First-principles data

formula  method  shortest interatomic distance across the interface [angstrom]  interface dipole barrier [eV]
NbPd₃(112)/PbBr₂(001) interface  r²SCAN+rVV10  2.62  0.927